Calculated properties

[r²SCAN+D3(BJ)] C₈H₇BrO₂ (space group P1̄): cell volume (36 atoms) = 374.9 Å³
[r2SCAN] Ti₃Hf (space group R3̄m): cell volume (hexagonal axes) = 453.4 Å³, number of formula units Z = 6
[r2SCAN] Ta4CrRu3 (space group P4/mmm): cell volume = 123.4 Å³, number of atoms in the cell = 8, volume per atom = 15.43 Å³
[r2SCAN] Ir₂RbP₂ (space group I4/mmm): cell volume (Z = 2) = 212.5 Å³, volume per atom = 21.25 Å³
[PET-MAD-S 1.6+D3(BJ) (machine-learned potential)] YFCl2 (space group P63/mmc): cell volume (Z = 2) = 171.5 Å³
[r²SCAN+rVV10] L21 AlTaNi₂: cell volume (Z = 4) = 207.2 Å³
[PET-MAD-S 1.6 (machine-learned potential)] InAl3P4 (space group I4/mmm): cell volume = 277.2 Å³, number of formula units Z = 2, volume per atom = 17.32 Å³
[r2SCAN] AgPd₂Ba₈ (space group C2/m): cell volume (22 atoms) = 1127 Å³
[SCAN] delta-Al₃Pd₂ (space group P3̄m1): cell volume = 77.93 Å³, number of formula units Z = 1
[MACE-MPA-0 (machine-learned potential)] CsH₂SbO₄ (space group P2₁): cell volume (Z = 2) = 299.4 Å³, volume per atom = 18.71 Å³
[r²SCAN+U] TaFe₂NiO₆ (space group P1): cell volume (Z = 1) = 107.0 Å³
[PBE] zinc-blende boron arsenide: cell volume (8 atoms) = 111.5 Å³, volume per atom = 13.94 Å³